Simulation summary

| compound | space group | functional | result |
|---|---|---|---|
| C<sub>16</sub>H<sub>18</sub>FN | #5 | r²SCAN + spin-orbit coupling | hole-band spin splitting 0.00 meV; spin-orbit-induced spin splitting in the conduction band 0.00 meV |
| NaLaZr2O6 | Imm2 | r²SCAN + spin-orbit coupling | hole-band spin splitting 0.00 meV; spin-orbit-induced spin splitting in the conduction band 6 meV; spin-splitting parameter α of the conduction band 0.10 eV Å |
| C<sub>6</sub>H<sub>4</sub>ClN<sub>3</sub>O<sub>4</sub> | #4 | r²SCAN + spin-orbit coupling | hole-band spin splitting 1 meV; spin-orbit-induced spin splitting in the conduction band 0.00 meV |
| LiZr2N3 | Immm | r²SCAN + spin-orbit coupling | hole-band spin splitting 0.00 meV; valence-band spin-splitting coefficient α 0.00 eV Å; spin-orbit-induced spin splitting in the conduction band 0.00 meV; spin-splitting parameter α of the conduction band 0.00 eV Å |
| AgPdF3 | P21/m | r²SCAN + spin-orbit coupling | hole-band spin splitting 0.00 meV; valence-band spin-splitting coefficient α 0.00 eV Å; spin-orbit-induced spin splitting in the conduction band 0.00 meV; spin-splitting parameter α of the conduction band 0.00 eV Å |
| Sr(BrO<sub>3</sub>)<sub>2</sub>·H<sub>2</sub>O | #15 | r²SCAN + spin-orbit coupling | hole-band spin splitting 0.00 meV; valence-band spin-splitting coefficient α 0.00 eV Å; spin-orbit-induced spin splitting in the conduction band 0.00 meV; spin-splitting parameter α of the conduction band 0.00 eV Å |
| Li<sub>3</sub>ReH<sub>6</sub> | #36 | r²SCAN + spin-orbit coupling | hole-band spin splitting 13 meV; valence-band spin-splitting coefficient α 0.13 eV Å; spin-orbit-induced spin splitting in the conduction band 47 meV; spin-splitting parameter α of the conduction band 0.41 eV Å |
| YAgSnS3 | Pnma | r²SCAN + spin-orbit coupling | hole-band spin splitting 0.00 meV; valence-band spin-splitting coefficient α 0.00 eV Å; spin-orbit-induced spin splitting in the conduction band 0.00 meV; spin-splitting parameter α of the conduction band 0.00 eV Å |
| CaPt3O6 | Cmmm | r²SCAN + spin-orbit coupling | hole-band spin splitting 0.00 meV; valence-band spin-splitting coefficient α 0.00 eV Å; spin-orbit-induced spin splitting in the conduction band 0.00 meV; spin-splitting parameter α of the conduction band 0.00 eV Å |
| Na(C<sub>2</sub>H<sub>5</sub>O<sub>2</sub>N)(NO<sub>3</sub>) | #9 | r²SCAN + spin-orbit coupling | hole-band spin splitting 0.00 meV; spin-orbit-induced spin splitting in the conduction band 0.00 meV |
| PbZrO<sub>3</sub> | #8 | r²SCAN + spin-orbit coupling | hole-band spin splitting 11 meV; valence-band spin-splitting coefficient α 0.36 eV Å; spin-orbit-induced spin splitting in the conduction band 24 meV; spin-splitting parameter α of the conduction band 0.38 eV Å |
| InAlSe3 | P61 | r²SCAN + spin-orbit coupling | hole-band spin splitting 34 meV; spin-orbit-induced spin splitting in the conduction band 0.00 meV |
| CsUTaS<sub>6</sub> | #149 | r²SCAN + spin-orbit coupling | hole-band spin splitting 55 meV; valence-band spin-splitting coefficient α 0.35 eV Å; spin-orbit-induced spin splitting in the conduction band 14 meV; spin-splitting parameter α of the conduction band 0.06 eV Å |
| RuTe2 | Pa-3 | r²SCAN + spin-orbit coupling | hole-band spin splitting 0.00 meV; valence-band spin-splitting coefficient α 0.00 eV Å; spin-orbit-induced spin splitting in the conduction band 0.00 meV; spin-splitting parameter α of the conduction band 0.00 eV Å |
| LiSi<sub>2</sub>B | #137 | r²SCAN + spin-orbit coupling | hole-band spin splitting 0.00 meV; valence-band spin-splitting coefficient α 0.00 eV Å; spin-orbit-induced spin splitting in the conduction band 0.00 meV; spin-splitting parameter α of the conduction band 0.00 eV Å |
| Ca<sub>2</sub>SnSe<sub>3</sub> | #71 | r²SCAN + spin-orbit coupling | hole-band spin splitting 0.00 meV; valence-band spin-splitting coefficient α 0.00 eV Å; spin-orbit-induced spin splitting in the conduction band 0.00 meV; spin-splitting parameter α of the conduction band 0.00 eV Å |